With LDA, we obtain for alpha-Sn a conventional cell volume of 271.7 Å³ and a number of atoms in the cell of 8.

With PET-OMat-S (machine-learned potential), we obtain for Ag2ClBr [P3m1] a unit cell volume of 354.0 Å³, a number of formula units Z of 3 and a volume per atom of 29.50 Å³.

Calculations on PbSb2Te4 [I-4m2] with MACE-MPA-0 (machine-learned potential) yield a cell volume V of 490.3 Å³ and a number of atoms in the cell of 14.

Calculations on BaPbPCl [R3m] with optB88-vdW yield a cell volume V (hexagonal axes, 12 atoms) of 389.3 Å³.

Calculations on SrTa2O6 [Pnma] with optB88-vdW yield a unit cell volume of 479.9 Å³, a number of formula units Z of 4 and a volume per atom of 13.33 Å³.

Calculations on Ta2SnS4Se2 [P3m1] with r2SCAN+D3(BJ) yield a cell volume of 197.1 Å³ and a number of formula units Z of 1.

With r2SCAN+rVV10, we obtain for Ca3Au2Bi [Pnma] a unit-cell volume (Z = 4) of 652.3 Å³.

With LDA, we obtain for W3Al [Pm-3n] a unit cell volume of 118.9 Å³ and a number of atoms in the cell of 8.

Calculations on Fe3Al2Si [P-3m1] with r²SCAN yield a unit cell volume (Z = 1) of 67.14 Å³.

Calculations on ZrSe2 [R3m] with GFN1-xTB (tight binding) (remark: doubtful: it relaxed to a cell whose proportions differ from the given one's by over 8%) yield a unit cell volume (hexagonal axes, 9 atoms) of 214.2 Å³.

Calculations on GdFe3(BO3)4 [R32] with r2SCAN+U, at 300 K with vibrations yield a volume of the unit cell (hexagonal axes) of 609.0 Å³ and a number of formula units Z of 3.

Calculations on MgCdZnHgSe4 [Pmm2] with AM05 yield a unit cell volume of 213.1 Å³, a number of formula units Z of 1 and a volume per atom of 26.64 Å³.

Calculations on Pt2Pd3 [I4/mmm] with r2SCAN-L yield a unit cell volume (10 atoms) of 154.0 Å³.

Calculations on ScMn3Ni6Cu6 [R3] with PET-OMat-S (machine-learned potential) yield a volume of the conventional unit cell (hexagonal axes) of 599.8 Å³ and a number of atoms in the cell of 48.

Calculations on SrMnGa2O6 [C2/c] with r2SCAN+U yield a unit cell volume of 515.2 Å³ and a number of formula units Z of 4.

With GAM, we obtain for Mg2In2Br5Cl [I4/mmm] a unit-cell volume (20 atoms) of 618.2 Å³ and a volume per atom of 30.91 Å³.

With optB88-vdW, we obtain for MgLaAg2Al [I-4m2] a unit cell volume (10 atoms) of 227.0 Å³.

With r2SCAN+rVV10, we obtain for Rb2AgTaS4 [Fddd] a cell volume of 1855 Å³ and a number of formula units Z of 8.

With PET-MAD-S 1.6 (machine-learned potential), we obtain for In2Ga2AlSb5 [R3m] a volume of the conventional unit cell (hexagonal axes) of 944.0 Å³ and a number of formula units Z of 3.

Calculations on Sr4Fe4O11 [Cmmm] with MACE-MPA-0 (machine-learned potential) yield a unit cell volume (38 atoms) of 486.3 Å³.

With GGA-PBEsol, we obtain for 21H-SiC [P3m1] a volume of the unit cell (Z = 21) of 434.1 Å³.

With r2SCAN+D3(BJ), we obtain for NbW3S7Te [P3m1] a cell volume of 229.4 Å³, a number of formula units Z of 1 and a volume per atom of 19.12 Å³.

With PET-OMat-S (machine-learned potential), we obtain for Ru7Pt [Im-3m] a unit cell volume (16 atoms) of 231.9 Å³.

With MACE-MPA-0 (machine-learned potential), we obtain for Ti3Pt3Si2Ge [P-6] a volume of the conventional unit cell of 137.0 Å³, a number of atoms in the cell of 9 and a volume per atom of 15.22 Å³.

With BEEF-vdW, we obtain for ZrNb2Si2 [P4/mbm] a volume of the conventional unit cell (10 atoms) of 167.6 Å³ and a volume per atom of 16.76 Å³.

Calculations on WCo6Ga [Fm-3m] with r²SCAN yield a volume of the conventional unit cell (32 atoms) of 369.0 Å³.

With HISS, we obtain for Ni2AlGe [P4/mmm] a volume of the unit cell (4 atoms) of 46.69 Å³.

With PET-OMAD-S (machine-learned potential), we obtain for B2NAs [R3m] a cell volume V (hexagonal axes, 12 atoms) of 116.2 Å³.

With r2SCAN+rVV10, we obtain for GeSbSe4 [P-1] a unit cell volume of 698.2 Å³ and a number of formula units Z of 4.

Calculations on InAlAsSb [P2221] with GAM yield a conventional cell volume of 246.1 Å³ and a number of formula units Z of 2.

With r²SCAN, we obtain for ScTi3O [Pm-3m] a unit-cell volume (Z = 1) of 76.05 Å³.

Calculations on GeSSe [I212121] with PET-MAD-S 1.6 (machine-learned potential) yield a unit cell volume (Z = 4) of 314.2 Å³.